Calculated properties

formula & space group & case & method & lowest optical phonon at the zone centre (negative if imaginary) [cm⁻¹] \\
\hline
Cd5SSe3Te & R3m & - & HSEsol & 23.39 \\
Cu2PS4 & I-42m & - & PET-OMat-S (machine-learned potential) & 90.81 \\
Ca2Cu2Sn & Cmmm & - & HSE06 & 88.35 \\
A15 AuTa3 & Pm-3n & - & PBEsol & 74.24 \\
Ni8Sn & I4/mmm & +3% biaxial strain in the (001) plane, other dimensions held & r2SCAN & 114.2 \\
NiCu2 & I4/mmm & -0.8% uniaxial strain along [110] & PBEsol & 161.8 \\
CsIr3Rb2S6 & Cm & - & MACE-MPA-0 (machine-learned potential) & 58.81 \\
LiTe2V & P63/mmc & (0001) in-plane biaxial strain of +1% & r2SCAN & 36.38 \\
Ti5Pd & P4/mmm & - & r2SCAN & 88.48 \\
dizirconium carbide (Zr2C) & P-3m1 & keeping the Nb2C lattice & r2SCAN & 207.4 \\
ordered In0.25Al0.5Ga0.25As0.5Sb0.5 & Pm & - & PBEsol & 37.99 \\
I6MgPb2 & C2/m & under uniaxial strain of -3% in the [010] direction & PET-MAD-S 1.6+D3(BJ) (machine-learned potential) & 17.50 \\
InSnTi & Cmcm & - & r2SCAN & 63.13 \\
CaCo2Si2 & I4/mmm & +1.2% biaxial strain in the (001) plane & PBEsol & 211.2 \\
AgCuGa2O4 & P-6m2 & (0001) in-plane biaxial strain of -1.2% & HSE06 & 42.95 \\
Ga2LiPSe2 & I-4m2 & - & PET-OMAD-S (machine-learned potential) & 64.59 \\
CaPt2Zr2 & I4/mmm & - & HSE06 & 106.1 \\
boron monosulfide (BS) & P-3m1 & - & r2SCAN+D3(BJ) & 210.8 \\
TaNb5S6 & P-31m & +1% biaxial strain in the (0001) plane & r2SCAN & 80.69 \\
ordered Mo0.75W0.25N & P-6m2 & under uniaxial strain of +1.6% in the [11-20] direction & r2SCAN & 114.8 \\
Ag2MgSc3 & P4/mmm & - & HSE06 & 75.34 \\
Al2Ti & Cmmm & shear strain of +6.75% between the [100] and [001] directions & HSE06 & 220.7 \\
AuCa2Ga3 & Cm & under uniaxial strain of -2.4% in the [001] direction & MACE-MPA-0 (machine-learned potential) & 59.49 \\
Ta2NbRu & P4/mmm & - & HSE06 & 124.0 \\